Simulation summary

crystal & space group & theory & result \\
\hline
VFe$_4$Pt$_5$ & P4/mmm & r2SCAN meta-GGA & mean atoms-in-molecules (AIM) basin volume for V 9.4 Å3; mean atoms-in-molecules (AIM) basin volume for Fe 10.2 Å3; mean atoms-in-molecules (AIM) basin volume for Pt 17.8 Å3 \\
Sr$_3$Ag$_4$Sn$_7$ & C2/m & r2SCAN meta-GGA & mean atoms-in-molecules (AIM) basin volume for Sr 20.2 Å3; mean atoms-in-molecules (AIM) basin volume for Ag 24.8 Å3; mean atoms-in-molecules (AIM) basin volume for Sn 29.5 Å3 \\